{"formula": "C12H17NO4S", "sg": "P21", "xc": "HSE06 hybrid DFT", "calculated band gap [eV]": 5.2}
{"formula": "IrNdBa₃O₆", "sg": "R-3c", "xc": "r2SCAN meta-GGA", "volume [Å³/atom]": 17}
{"formula": "Pu₃HgK₂O₁₂", "sg": "C2/m", "xc": "r2SCAN meta-GGA", "energy above hull [meV/atom]": 80, "cohesive energy [eV/atom]": 4.73, "density [g/cm³]": 6.60, "formation energy with spin-orbit coupling [eV/atom]": -2.264}
{"formula": "Y₅Si₃N₉", "sg": "Cmce", "xc": "r2SCAN meta-GGA", "gap slope with pressure [meV/GPa]": -5.2, "calculated gap slope with log volume [eV]": 0.79, "calculated least direct gap slope with log volume [eV]": 0.97, "hydrostatic bulk modulus [GPa]": 151}
{"formula": "SnZrHfC", "sg": "P6₃mc", "xc": "r2SCAN meta-GGA", "mean interband ε2 from 800 to 2500 nm": 21}
{"formula": "C₈H₆N₆O₅", "sg": "P-1", "xc": "r2SCAN+rVV10", "elastic constant (C45) [GPa]": 1.5, "elastic constant (C46) [GPa]": 0.9, "elastic constant (C56) [GPa]": 2.5}
{"formula": "LAMOX", "sg": "P1", "xc": "r2SCAN shifted to the HSE06 gap", "refractive index at long wavelengths": 2.12, "electronic permittivity": 4.48, "refractive index at 589 nm": 2.18, "birefringence at long wavelengths": 0.079, "birefringence at 589 nm": 0.091, "Abbe number": 26}
{"formula": "calcium iridate", "sg": "R-3c", "xc": "r2SCAN meta-GGA", "quadrupole coupling size (O) [MHz]": 7.42, "highest NQR line (O) [MHz]": 2.22}
{"formula": "tetragonal yttrium niobate", "case": "+2% biaxial strain in the (001) plane, other dimensions held", "xc": "r2SCAN meta-GGA", "mean electron mass [m_e]": 2.23}
{"formula": "PdScCa", "sg": "P4/nmm", "xc": "r2SCAN meta-GGA", "bulk modulus [GPa]": 49}
{"formula": "CaGeIrO₆", "sg": "P-31c", "xc": "r2SCAN and HSE06", "static permittivity": 15}
{"formula": "CaAsO₂Br", "sg": "P2₁/m", "xc": "r2SCAN meta-GGA", "volume [Å³/atom]": 19}
{"formula": "tricalcium tungstate", "sg": "P2₁/c", "case": "F at the O position, site 4e at 0.26 0.73 0.43", "xc": "r2SCAN with HSE06 band edges", "remark": "further charges may be stable", "unpaired electrons (charge +1)": 0.00, "unpaired electrons (charge 0)": 1}
{"formula": "Tl₃S₂", "sg": "Pm", "xc": "GW (G0W0 from r2SCAN)", "calculated band gap [eV]": 0.7}
{"formula": "Sc4Ni2Sn5", "sg": "P2/m", "xc": "r2SCAN meta-GGA", "interband ε2 (0.5 eV)": 70, "interband ε2 (0.75 eV)": 46, "interband ε2 (1 eV)": 36, "interband ε2 (1.25 eV)": 34, "interband ε2 (1.5 eV)": 31, "interband ε2 (2 eV)": 24}
{"formula": "Al-doped Sc₃Si₅(11-20)/Si(001) interface (Al on Si site)", "case": "1.12×10¹⁴ per cm²", "xc": "r2SCAN meta-GGA", "remark": "a nearly equal site gives another shift; an idealized interface; this method failed its lab check", "energy relative to the main interface site (in place of Si, in the interior of Si) [eV]": 1.08, "energy relative to the main interface site (in place of Si, in the seventh atomic layer of Si) [eV]": 0.88, "energy relative to the main interface site (in place of Si, in the third atomic layer of Si) [eV]": 0.40, "energy relative to the main interface site (in place of Si, in the second atomic layer of Si) [eV]": 0.10, "energy relative to the main interface site (in place of Si, in the first atomic layer of Si) [eV]": 0.00, "energy relative to the main interface site (in place of Si, in the third atomic layer of Sc3Si5) [eV]": 0.09}
{"formula": "Sn₃AsTeS", "sg": "P2₁/m", "xc": "r2SCAN+rVV10", "states at the Fermi level [per eV per atom]": 0.31}
{"formula": "Li2HfBr6", "sg": "P-31m", "xc": "rVV10", "volume [Å³/atom]": 27}
{"formula": "Rh2CuSn2", "sg": "Pmma", "xc": "r2SCAN meta-GGA", "calculated band gap with spin-orbit coupling [eV]": 0.00}
{"formula": "PdYbAs", "sg": "P-62m", "xc": "r2SCAN meta-GGA", "plasma frequency [eV]": 2.35, "rms Fermi velocity [×10⁵ m/s]": 1.33, "resistivity times mean free path [×10⁻¹⁶ Ω m²]": 21.5, "lowest plasma frequency [eV]": 1.83, "highest plasma frequency [eV]": 3.13, "resistivity times mean free path along best axis [×10⁻¹⁶ Ω m²]": 13.7}
{"formula": "vanadium antimonate", "sg": "P2₁/c", "case": "at 300 K", "xc": "r2SCAN meta-GGA", "lattice thermal conductivity [W/(m K)]": 29, "isotopically pure lattice thermal conductivity [W/(m K)]": 29, "lattice thermal conductivity in 100 nm grains [W/(m K)]": 15, "lattice thermal diffusivity [mm²/s]": 11, "isochoric heat capacity [MJ/(m³ K)]": 2.74, "heat capacity weighted anharmonic linewidth percent of frequency": 0.77}
{"formula": "Zn₄Pt₃Rh", "sg": "P4/mmm", "xc": "r2SCAN meta-GGA", "mean Bader basin volume (Rh) [Å³]": 16.1, "mean Bader basin volume (Pt) [Å³]": 18.3, "mean Bader basin volume (Zn) [Å³]": 10.0}
{"formula": "wurtzite beryllia", "sg": "P6₃mc", "case": "+2% uniaxial strain along [11-20], other dimensions held", "xc": "HSE06 hybrid DFT", "calculated smallest direct gap [eV]": 9.269, "measured": "unstrained BeO (P63mc): band gap = 10.6 eV"}
{"formula": "Ag₂Pd₃S", "sg": "P4₁32", "xc": "r2SCAN meta-GGA", "unscreened plasma energy of free electrons [eV]": 1.74, "sunlight absorbed by an opaque piece [%]": 52, "daylight through a 10 nm film [%]": 33, "mean interband ε2 from 800 to 2500 nm": 25}